| Formula | Symmetry | Case | Functional | Remark | Result |
|---|---|---|---|---|---|
| tetragonal GeSi$_{2}$ | I$\bar{4}$m2 | (001)-plane biaxial strain: -3%, cell clamped out of plane | DFT-r2SCAN | - | theoretical E$_{g}$^dir 0.823 eV |
| Cu5Au | Cmmm | - | DFT-r2SCAN | - | colour parameter L* 85; CIELAB a* (+ red, − green) 0.00; CIELAB b* 9; chroma C* 9 |
| tetragonal BiCd$_{2}$I | I$\bar{4}$2d | - | r2SCAN+rVV10 shifted to the HSE06 gap | - | RI (long-wavelength limit) 3.10; high-frequency dielectric constant 9.63; index of refraction n for 589 nm light 3.73; static electronic birefringence 0.251; birefringence value (Δn) at λ = 589 nm 0.720; direct absorption onset at α = 1 μm⁻¹ 0.65 eV |
| orthorhombic GaBa$_{2}$GeTe$_{5}$ | Cmc2$_{1}$ | - | r2SCAN+rVV10 | - | number of 5p electrons per barium atom in filled states 6.0; barycentre of the filled part of the Ba 5p band referenced to the Fermi energy -12.96 eV; number of 4s electrons per gallium atom in filled states 1.2; barycentre of the filled part of the Ga 4s band referenced to the Fermi energy -6.66 eV; number of 4p electrons per gallium atom in filled states 1.9; number of 4s electrons per germanium atom in filled states 1.8 |
| monoclinic VPu$_{3}$Rb$_{2}$O$_{12}$ | C2/m | - | r2SCAN+U | - | theoretical minimum direct energy gap 1.18 eV; theoretical electronic band gap E$_{g}$ with SOC included 0.92 eV |
| rhombohedral Rh$_{3}$La$_{2}$As | R$\bar{3}$m | - | DFT-r2SCAN | - | ΔH$_{f}$ -0.91 eV atom⁻¹ |
| tetragonal Au$_{2}$NaK$_{2}$ | P4$_{2}$/mnm | - | DFT-r2SCAN | - | crystal density 5.52 g/cc; decomposition energy ΔE$_{d}$ (compound minus competing phases) 43 meV per atom; cohesive energy 2.18 eV atom⁻¹; total density of states (TDOS) at E$_{F}$ 0.28 per eV per atom |
| trigonal lutetium fluoride | P$\bar{3}$m1 | - | DFT-r2SCAN | - | NN Lu–F separation 2.13 angstrom |
| monoclinic Ga$_{2}$CuBa$_{3}$ | C2/c | - | DFT-PBEsol | - | G-modulus 13 GPa; E 33 GPa |
| tetragonal SnAlCo$_{2}$Fe$_{2}$NbZr | P$\bar{4}$m2 | double counting: fixed, bands: r2scan, kelvin: 600 | r2SCAN+DMFT at 600 K with a fixed double counting, paramagnetic | - | paramagnetic DMFT band gap 0.0 eV; largest long-lived local moment along one axis in paramagnetic DMFT 0.64 μ_B; maximum DMFT instantaneous local moment √⟨m_z²⟩ 1.74 μ_B |
| LuNiSn4 | Cmmm | (130) surface, ending in Sn over Sn and Sn | DFT-r2SCAN | - | workfunction 4.40 eV |
| triclinic PdBi$_{14}$Br$_{16}$ | P$\bar{1}$ | - | r2SCAN+rVV10 | - | m* of holes at 15° from the c-axis 0.95 m_e; m$_{h}$* at 18° from [011] 1.6 m_e; hole effective mass at 5° from the normal to the bc plane 14 m_e |
| orthorhombic ordered Sc$_{3.5}$Ga$_{1.5}$N | Cmmm | - | DFT-r2SCAN | - | density of electronic states at ε$_{F}$ 0.41 per eV per atom |
| tetragonal AgErTe$_{2}$ | P$\bar{4}$2$_{1}$m | - | DFT-r2SCAN | signs depend on the cell's orientation | NLO coefficient d14 -3.14 pm/V |
| cubic CrAsSe | P2$_{1}$3 | (001) surface plane, 12.1 Å thin film | mBEEF | - | surface electron affinity (EA) 4.76 eV |
| Na4EuGe2Te6 | C2 | - | r2SCAN+rVV10 shifted to the HSE06 gap | - | theoretical absorption onset energy minus bandgap 0.09 eV; direct absorption onset at α = 10 μm⁻¹ 2.00 eV; linear absorption coefficient (direct transitions, 589 nm) 11 per μm; maximum theoretical PV efficiency for a 0.5-micrometer-thick absorber (direct absorption only) 26.0 % |
| Ga2TeS2 | I41md | Te on S's site | r2SCAN+rVV10 with HSE06 band edges | - | charge-state transition level (0/-2) under the CBM 0.33 eV |
| tetragonal AgMgBaAs$_{2}$ | I$\bar{4}$m2 | - | DFT-r2SCAN | metallic, and in good metals electrons carry most of the heat | ratio of bulk modulus to shear modulus 2.29; v$_{l}$ 3.71 km s⁻¹; speed of sound (transverse waves) 1.95 km s⁻¹; mean sound speed 2.18 km s⁻¹; Debye temperature 223 K; κ$_{min}$ 0.50 W/(m·K) |
| monoclinic Au$_{4}$PdMn | C2/m | - | DFT-r2SCAN | - | Pd NQCC (absolute value) 98.7 MHz; highest Pd NQR frequency 29.1 MHz |
| Tb₂FeGa₈ intermetallic | P4/mmm | (100) slab, Tb₂FeGa₃ termination above 5 Ga | DFT-r2SCAN | - | workfunction 3.54 eV |
| PdCu on CdZnTe2(001) | - | - | DFT-r2SCAN | - | energy per unit interface area 0.32 J/m^2 |
| trigonal V$_{4}$Ge$_{2}$CN | P$\bar{3}$m1 | - | DFT-r2SCAN | The state that began with all its spins parallel has lost its moments, and lies 13 meV per spin above this order in r2SCAN, which is far less than parallel spins do in the model. So its spins don't follow the model, and none of these values can be relied on | molecular-field ordering temperature 388 K |
| orthorhombic MgPbCaO$_{4}$ | Imma | - | DFT-r2SCAN | - | energy above the hull (EAH) 65 meV per atom; cohesive energy 4.75 eV atom⁻¹; crystal density 5.73 g/cc; formation energy E$_{f}$ calculated with spin–orbit coupling (SOC) -2.152 eV atom⁻¹ |
| tetragonal SrBa$_{2}$BN$_{3}$ | P4/mmm | valence-band holes | r2SCAN with spin–orbit coupling | The undoped crystal's own electrons and holes change the coefficient by 10 μV/K or more up to 10¹⁸ per cm³ at 900 K, and the second set's often at heavier doping and lower temperature too. Those values hang on the gap, and on giving electrons and holes the same relaxation time. r2SCAN usually makes a gap too narrow | largest ratio of power factor to scattering time at room temperature 43 ×10¹⁰ W/(m K² s); largest ratio of power factor to scattering time at 600 K 85 ×10¹⁰ W/(m K² s); largest ratio of power factor to scattering time at 900 K 110 ×10¹⁰ W/(m K² s) |
| orthorhombic Al$_{3}$Ni$_{2}$Ca | Cmcm | - | DFT-r2SCAN | - | interband ε$_{2}$ at 0.5 eV 68; interband ε$_{2}$ at 0.75 eV 45; interband ε$_{2}$ at 1 eV 26; interband ε$_{2}$ at 1.25 eV 18; interband ε$_{2}$ at 1.5 eV 14; interband ε$_{2}$ at 2 eV 13 |
| BaPt2Al5 | Immm | - | PBEsol with spin–orbit coupling | - | a-axis plasma energy 5.4 eV; ω$_{p}$ (E ∥ b) 3.6 eV; ħω_p,c 4.3 eV |
| orthorhombic ZnSbF$_{7}$ | Imma | valence-band holes | HSE06 with spin–orbit coupling | - | largest ratio of power factor to scattering time at room temperature 7.9 ×10¹⁰ W/(m K² s); largest ratio of power factor to scattering time at 600 K 17 ×10¹⁰ W/(m K² s); largest ratio of power factor to scattering time at 900 K 23 ×10¹⁰ W/(m K² s) |
| triclinic Pt$_{7}$Rh$_{4}$Ta | P$\bar{1}$ | - | DFT-r2SCAN | - | NN Rh–Pt separation 2.72 angstrom; NN Ta–Pt separation 2.72 angstrom; nearest-neighbour spacing d(Pt–Pt) 2.73 angstrom |
| orthorhombic BiPtSrCs$_{3}$ | Pmn2$_{1}$ | - | r2SCAN+rVV10 | - | crystal density 5.89 g/cc; cohesive energy 2.67 eV atom⁻¹ |
| KBr(100)/Cu$_{2}$CdGeS$_{4}$(110) heterojunction | - | - | r2SCAN+rVV10 with HSE06 band edges | - | valence band offset E$_{v}$(KBr) − E$_{v}$(Cu$_{2}$CdGeS$_{4}$) -1.77 eV; conduction band offset E$_{c}$(KBr) − E$_{c}$(Cu$_{2}$CdGeS$_{4}$) 2.05 eV |
| monoclinic SnCdLi$_{2}$Se$_{2}$Te$_{2}$ | C2 | - | PBEsol+D3 | - | ΔH$_{f}$ -0.63 eV atom⁻¹ |
| monoclinic SrP$_{3}$ | C2/m | silicon substitutional on phosphorus, Wyckoff position 4i (0.42, 0, 0.13), at the chemical potential limit that most favours the defect | r2SCAN with HSE06 band edges | - | defect formation energy at the valence band maximum (q = 0) 1.28 eV; defect formation energy at the valence band maximum (q = -1) 1.31 eV |